r2SCAN + spin-orbit coupling run on Bi4Ba8O17 (P1), electrons in the conduction band (remark: The undoped crystal's own electrons and holes change the coefficient by 10 μV/K or more up to 10¹⁸ per cm³ at 900 K, and the second set's often at heavier doping and lower temperature too. Those values hang on the gap, and on giving electrons and holes the same relaxation time. r2SCAN usually makes a gap too narrow. HSE06 gives these bands a gap of 1.60 eV) finished: Seebeck coefficient at 900 K (doping 1e+18 per cm³) = -608 μV/K, Seebeck coefficient at 900 K (doping 1e+19 per cm³) = -424 μV/K, Seebeck coefficient at 900 K (doping 1e+20 per cm³) = -229 μV/K, Seebeck coefficient at 900 K (doping 1e+21 per cm³) = -42 μV/K
HSE06 + spin-orbit coupling run on erniggliite (SnTl2As2S6), holes in the valence band finished: Seebeck coefficient at 900 K (doping 1e+18 per cm³) = 792 μV/K, Seebeck coefficient at 900 K (doping 1e+19 per cm³) = 594 μV/K, Seebeck coefficient at 900 K (doping 1e+20 per cm³) = 396 μV/K, Seebeck coefficient at 900 K (doping 1e+21 per cm³) = 198 μV/K
HSE06 + spin-orbit coupling run on UCd2O5 (C2/c), holes in the valence band finished: Seebeck coefficient at 900 K (doping 1e+18 per cm³) = 787 μV/K, Seebeck coefficient at 900 K (doping 1e+19 per cm³) = 588 μV/K, Seebeck coefficient at 900 K (doping 1e+20 per cm³) = 390 μV/K, Seebeck coefficient at 900 K (doping 1e+21 per cm³) = 193 μV/K
HSE06 + spin-orbit coupling run on BiPdSbO6 (P-31c), electrons finished: Seebeck coefficient at 900 K (doping 1e+18 per cm³) = -768 μV/K, Seebeck coefficient at 900 K (doping 1e+19 per cm³) = -570 μV/K, Seebeck coefficient at 900 K (doping 1e+20 per cm³) = -371 μV/K, Seebeck coefficient at 900 K (doping 1e+21 per cm³) = -169 μV/K
HSE06 + spin-orbit coupling run on Ti3PtS8 (R-3m), electrons in the conduction band finished: Seebeck coefficient at 900 K (doping 1e+18 per cm³) = -93 μV/K, Seebeck coefficient at 900 K (doping 1e+19 per cm³) = -492 μV/K, Seebeck coefficient at 900 K (doping 1e+20 per cm³) = -339 μV/K, Seebeck coefficient at 900 K (doping 1e+21 per cm³) = -178 μV/K
HSE06 + spin-orbit coupling run on ZrTl2S3 (P21/m), electrons in the conduction band finished: Seebeck coefficient at 900 K (doping 1e+18 per cm³) = -702 μV/K, Seebeck coefficient at 900 K (doping 1e+19 per cm³) = -506 μV/K, Seebeck coefficient at 900 K (doping 1e+20 per cm³) = -312 μV/K, Seebeck coefficient at 900 K (doping 1e+21 per cm³) = -135 μV/K
r2SCAN + spin-orbit coupling run on BeZnGe2As4 (I-4), electrons (remark: The undoped crystal's own electrons and holes change the coefficient by 10 μV/K or more up to 10¹⁸ per cm³ at 900 K, and the second set's often at heavier doping and lower temperature too. Those values hang on the gap, and on giving electrons and holes the same relaxation time. r2SCAN usually makes a gap too narrow. HSE06 gives these bands a gap of 1.20 eV) finished: Seebeck coefficient at 900 K (doping 1e+18 per cm³) = -501 μV/K, Seebeck coefficient at 900 K (doping 1e+19 per cm³) = -414 μV/K, Seebeck coefficient at 900 K (doping 1e+20 per cm³) = -246 μV/K, Seebeck coefficient at 900 K (doping 1e+21 per cm³) = -130 μV/K
r2SCAN + spin-orbit coupling run on Hf3Ba4S10 (I4/mmm), holes in the valence band (remark: The undoped crystal's own electrons and holes change the coefficient by 10 μV/K or more up to 10¹⁹ per cm³ at 900 K, and the second set's often at heavier doping and lower temperature too. Those values hang on the gap, and on giving electrons and holes the same relaxation time. r2SCAN usually makes a gap too narrow. HSE06 gives these bands a gap of 1.43 eV) finished: Seebeck coefficient at 900 K (doping 1e+18 per cm³) = 56 μV/K, Seebeck coefficient at 900 K (doping 1e+19 per cm³) = 557 μV/K, Seebeck coefficient at 900 K (doping 1e+20 per cm³) = 377 μV/K, Seebeck coefficient at 900 K (doping 1e+21 per cm³) = 179 μV/K